First-principles data

Task: estimate the r2SCAN meta-GGA result for Y$_3$Sc$_4$Ir$_4$ (Immm, no. 71).
Answer: elastic constant (C44) 27.4 GPa, elastic constant (C55) 36.7 GPa and elastic constant (C66) 49.0 GPa

Task: estimate the r2SCAN+U result for MnCr$_2$NbO$_8$ (Cmmm, no. 65).
Answer: elastic constant (C44) 124 GPa, elastic constant (C55) 101 GPa and elastic constant (C66) 41.7 GPa

Q: What does r2SCAN meta-GGA give for Rh$_5$GaAl$_2$ (Pbam, no. 55)?
A: The elastic constant (C44) is 120 GPa, the elastic constant (C55) is 106 GPa and the elastic constant (C66) is 73.1 GPa.

Q: What does r2SCAN+rVV10 give for Ba$_5$As$_2$O$_2$ (Fmmm, no. 69)?
A: The elastic constant (C44) is 17.2 GPa, the elastic constant (C55) is 17.6 GPa and the elastic constant (C66) is 1.7 GPa.

Task: estimate the r2SCAN meta-GGA result for InAl$_2$SnS$_6$ (C2/c, no. 15).
Answer: elastic constant (C44) 30.6 GPa, elastic constant (C55) 33.7 GPa, elastic constant (C66) 21.6 GPa, elastic constant (C15) 2.9 GPa, elastic constant (C25) 4.9 GPa and elastic constant (C35) -11.0 GPa

Task: estimate the r2SCAN+rVV10 and r2SCAN result for Ba2ScAlS5 (No. 36).
Answer: elastic constant (C11) 108 GPa, elastic constant (C12) 30.2 GPa, elastic constant (C13) 35.2 GPa, elastic constant (C22) 65.7 GPa, elastic constant (C23) 40.1 GPa and elastic constant (C33) 69.3 GPa

Task: estimate the r2SCAN meta-GGA result for K3(SeO4)F (I4/mcm).
Answer: elastic constant (C11) 50.4 GPa, elastic constant (C12) 17.2 GPa, elastic constant (C13) 24.8 GPa, elastic constant (C33) 58.3 GPa, elastic constant (C44) 25.1 GPa and elastic constant (C66) 17.9 GPa

Task: estimate the r2SCAN meta-GGA result for Cd2BeO3 (Cmc21).
Answer: elastic constant (C44) 55.5 GPa, elastic constant (C55) 43.1 GPa and elastic constant (C66) 32.0 GPa

Task: estimate the r2SCAN meta-GGA result for Sr$_2$Au$_3$In$_2$ (Cmcm, no. 63).
Answer: elastic constant (C11) 88.6 GPa, elastic constant (C12) 42.4 GPa, elastic constant (C13) 52.4 GPa, elastic constant (C22) 105 GPa, elastic constant (C23) 43.1 GPa and elastic constant (C33) 85.0 GPa

Q: What does r2SCAN meta-GGA give for Zr3Ni3Bi4 (I-43d)?
A: The elastic constant (C11) is 199 GPa, the elastic constant (C12) is 71.0 GPa and the elastic constant (C44) is 51.2 GPa.

Q: What does r2SCAN+rVV10 give for α-vanadium pentoxide (Pmmn, no. 59)?
A: The elastic constant (C44) is 42.4 GPa, the elastic constant (C55) is 35.3 GPa and the elastic constant (C66) is 45.3 GPa.

Q: What does r2SCAN+U give for ZnFeRhO$_4$ (Imma, no. 74)?
A: The elastic constant (C44) is 64.8 GPa, the elastic constant (C55) is 60.6 GPa and the elastic constant (C66) is 51.7 GPa.

Q: What does r2SCAN+U give for Ba$_3$Cr$_2$O$_7$ (P-1, no. 2)?
A: The elastic constant (C24) is 3.5 GPa, the elastic constant (C25) is -0.1 GPa, the elastic constant (C26) is 5.1 GPa, the elastic constant (C34) is -1.9 GPa, the elastic constant (C35) is 0.4 GPa and the elastic constant (C36) is 0.5 GPa.

Task: estimate the r2SCAN meta-GGA result for monoclinic yttrium oxytungstate.
Answer: elastic constant (C46) -3.4 GPa

Q: What does r2SCAN meta-GGA give for LiCu2F6 (P42/mnm)?
A: The elastic constant (C11) is 110 GPa, the elastic constant (C12) is 76.3 GPa, the elastic constant (C13) is 60.7 GPa, the elastic constant (C33) is 178 GPa, the elastic constant (C44) is 23.2 GPa and the elastic constant (C66) is 65.3 GPa.

Task: estimate the r2SCAN+rVV10 result for TlLaSe2 (R-3m).
Answer: elastic constant (C11) 73.0 GPa, elastic constant (C12) 23.8 GPa, elastic constant (C13) 29.6 GPa, elastic constant (C33) 58.5 GPa, elastic constant (C44) 26.2 GPa and elastic constant (C14) 11.0 GPa

Q: What does r2SCAN+U give for NiSO4 (Cmcm)?
A: The elastic constant (C44) is 60.6 GPa, the elastic constant (C55) is 70.9 GPa and the elastic constant (C66) is 53.6 GPa.

Task: estimate the r2SCAN meta-GGA result for Ca$_2$Mn$_2$Ge$_2$N (C2/m, no. 12).
Answer: elastic constant (C46) 11.2 GPa

Q: What does r2SCAN meta-GGA give for Ni9RhPt2 (P4/mmm)?
A: The elastic constant (C11) is 313 GPa, the elastic constant (C12) is 176 GPa, the elastic constant (C13) is 178 GPa, the elastic constant (C33) is 311 GPa, the elastic constant (C44) is 124 GPa and the elastic constant (C66) is 122 GPa.

Task: estimate the r2SCAN meta-GGA result for PbYCuS$_3$ (Pnma, no. 62).
Answer: elastic constant (C44) 34.9 GPa, elastic constant (C55) 21.0 GPa and elastic constant (C66) 32.0 GPa

Q: What does r2SCAN meta-GGA give for BaSrPdAg (Amm2, no. 38)?
A: The elastic constant (C44) is 16.2 GPa, the elastic constant (C55) is 20.3 GPa and the elastic constant (C66) is 19.6 GPa.

Task: estimate the r2SCAN meta-GGA result for DyGa (Cmcm).
Answer: elastic constant (C44) 44.9 GPa, elastic constant (C55) 75.5 GPa and elastic constant (C66) 43.9 GPa

Q: What does r2SCAN meta-GGA give for Cu$_2$MgSiSe$_2$S$_2$ (C2, no. 5)?
A: The elastic constant (C46) is 0.8 GPa.

Q: What does r2SCAN meta-GGA give for Co2Ni8Pt (C2/m)?
A: The elastic constant (C46) is -7.1 GPa.

Task: estimate the r2SCAN meta-GGA result for Mg$_5$MoRh$_6$ (Immm, no. 71).
Answer: elastic constant (C11) 252 GPa, elastic constant (C12) 101 GPa, elastic constant (C13) 81.3 GPa, elastic constant (C22) 216 GPa, elastic constant (C23) 103 GPa and elastic constant (C33) 252 GPa

Q: What does r2SCAN meta-GGA give for Ca$_2$PdInO$_6$ (P2$_1$/c, no. 14)?
A: The elastic constant (C46) is 2.6 GPa.

Q: What does r2SCAN meta-GGA give for Ba5Au5Zn2 (C2/m)?
A: The elastic constant (C11) is 41.8 GPa, the elastic constant (C12) is 25.6 GPa, the elastic constant (C13) is 27.3 GPa, the elastic constant (C22) is 55.0 GPa, the elastic constant (C23) is 21.9 GPa and the elastic constant (C33) is 42.0 GPa.

Task: estimate the r2SCAN meta-GGA result for Rh$_2$P (dirhodium phosphide) (Fm-3m, no. 225).
Answer: elastic constant (C11) 511 GPa, elastic constant (C12) 115 GPa and elastic constant (C44) 52.8 GPa

Q: What does r2SCAN meta-GGA give for Sc$_5$P$_4$Se (I4/m, no. 87)?
A: The elastic constant (C11) is 213 GPa, the elastic constant (C12) is 50.0 GPa, the elastic constant (C13) is 37.2 GPa, the elastic constant (C33) is 231 GPa, the elastic constant (C44) is 58.6 GPa and the elastic constant (C66) is 71.8 GPa.

Task: estimate the r2SCAN meta-GGA result for BaMgAg$_2$Au (Imm2, no. 44).
Answer: elastic constant (C44) 17.5 GPa, elastic constant (C55) 19.5 GPa and elastic constant (C66) 15.3 GPa

Q: What does r2SCAN+U and HSE06 give for Bi$_3$MnO$_7$ (Pm, no. 6)?
A: The elastic constant (C46) is -17.5 GPa.

Q: What does r2SCAN+rVV10 give for PtAu$_2$In$_2$Bi$_2$ (C2/m, no. 12)?
A: The elastic constant (C11) is 128 GPa, the elastic constant (C12) is 75.3 GPa, the elastic constant (C13) is 52.6 GPa, the elastic constant (C22) is 116 GPa, the elastic constant (C23) is 68.6 GPa and the elastic constant (C33) is 164 GPa.